Simulation summary

[r2SCANh] rhombohedral RbTbSe2 (R-3m, no. 166): conventional cell volume (hexagonal axes) = 369.6 Å³, number of atoms in the cell = 12
[r2SCAN meta-GGA] orthorhombic CoB2 (Pmmn, no. 59): conventional cell volume (6 atoms) = 46.25 Å³
[HSEsol] monoclinic Ca2SbN3 (C2/c, no. 15): conventional cell volume = 370.9 Å³, number of atoms in the cell = 24
[r2SCAN meta-GGA] tetragonal Sn6Cd2TeSe7 (I4/mmm, no. 139): conventional cell volume = 859.1 Å³, number of atoms in the cell = 32
[PW91] rock salt GeSe: conventional cell volume (8 atoms) = 182.3 Å³
[PBE+U] orthorhombic MgGdPb (Pnma, no. 62): conventional cell volume (Z = 4) = 326.3 Å³, volume per atom = 27.19 Å³
[PET-MAD-S 1.6 (machine-learned potential)] rhombohedral Pt3Te2 (R32, no. 155): conventional cell volume (hexagonal axes, 15 atoms) = 318.6 Å³
[HSE06 hybrid DFT] Ag2CdI4 (I-42m): conventional cell volume = 559.6 Å³, number of formula units Z = 2
[PET-OMAD-S (machine-learned potential)] monoclinic WMo3P6As2 (Cm, no. 8): conventional cell volume = 358.9 Å³, number of atoms in the cell = 24
[MACE-MPA-0 (machine-learned potential)] monoclinic ordered ZnTe0.25Se0.75 (Cm, no. 8) (remark: doubtful: this method may have relaxed the cell to another structure than the given one): conventional cell volume = 461.6 Å³, number of atoms in the cell = 16
[r2SCAN+rVV10] K8Hg2In5VTe16 (I-4m2): conventional cell volume = 2143 Å³, number of atoms in the cell = 64
[PET-OMat-S+D3(BJ) (machine-learned potential)] trigonal GaAl2P3 (P3m1, no. 156): conventional cell volume = 121.4 Å³, number of atoms in the cell = 6